DFT results

| Formula | Symmetry | Functional | Remark | Result |
|---|---|---|---|---|
| Bi2SnSe4 | R-3m | rev-vdW-DF2 | - | cell volume (hexagonal axes) 599.8 Å³; number of formula units Z 3 |
| Cr3Rh | Pm-3m | GGA-PBEsol | - | cell volume 47.79 Å³; number of atoms in the cell 4 |
| GeBi2Te4 | R-3m | GGA-PBEsol | - | cell volume (hexagonal axes) 650.5 Å³; number of formula units Z 3 |
| La2ScAlO6 | C2/m | r²SCAN | - | cell volume 241.6 Å³; number of formula units Z 2; volume per atom 12.08 Å³ |
| wurtzite zinc monoselenide | P6_3mc | LAK | - | cell volume (4 atoms) 95.28 Å³ |
| delafossite silver indium oxide | R-3m | vdW-DF-cx | - | cell volume (hexagonal axes) 180.8 Å³; number of formula units Z 3 |
| fluorite-type vanadium dihydride | - | PET-OMat-S (machine-learned potential) | - | cell volume 74.80 Å³; number of atoms in the cell 12; volume per atom 6.234 Å³ |
| ordered PbSi0.25Ge0.75 | Pmm2 | SevenNet-l3i5 (machine-learned potential) | doubtful: it relaxed to a cell whose proportions differ from the given one's by over 8% | cell volume (8 atoms) 250.7 Å³ |
| PdIrCo6 | Pmm2 | GGA-PBEsol | - | cell volume 92.86 Å³; number of atoms in the cell 8; volume per atom 11.61 Å³ |
| InCuTiCl6 | P312 | r²SCAN | - | cell volume 236.5 Å³; number of atoms in the cell 9 |
| W2Re3S6Se4 | Cm | r2SCAN+D3(BJ) | - | cell volume 566.0 Å³; number of formula units Z 2 |
| Y2Mn12P7 | P-6 | r²SCAN | - | cell volume (Z = 1) 296.7 Å³ |
| SnMoSe4 | P3m1 | rev-vdW-DF2 | - | cell volume 140.4 Å³; number of atoms in the cell 6 |
| Sc3Rh4Zn | R-3m | r²SCAN | - | cell volume (hexagonal axes) 374.9 Å³; number of atoms in the cell 24 |
| K2H4SnS2O10 | P-1 | GGA-PBEsol | - | cell volume (Z = 1) 247.8 Å³ |
| Cs2CaCl4 | I4/mmm | r2SCAN+rVV10 | - | cell volume 486.9 Å³; number of formula units Z 2; volume per atom 34.78 Å³ |
| MgYPdAg | F-43m | MS2 | - | cell volume (Z = 4) 316.9 Å³ |
| FeNi3 | I4/mmm | SevenNet-l3i5 (machine-learned potential) | - | cell volume (8 atoms) 87.68 Å³ |
| TaWNb2S8 | P3m1 | HSE06+D3(BJ) | - | cell volume 214.5 Å³; number of atoms in the cell 12 |
| CdHg4Se5 | I-4 | N12 | - | cell volume 587.0 Å³; number of formula units Z 2 |
| Ge2STeSe2 | Cm | HSE06+D3(BJ) | - | cell volume 341.4 Å³; number of atoms in the cell 12 |
| YP (yttrium(III) phosphide) | Fm-3m | GGA-PBE | - | cell volume (8 atoms) 182.4 Å³; volume per atom 22.80 Å³ |
| Eu2CoSn2O7 | P-42_1m | PBE+U | - | cell volume (24 atoms) 411.1 Å³ |
| YNiSn2 | Immm | r²SCAN | - | cell volume (32 atoms) 691.5 Å³; volume per atom 21.61 Å³ |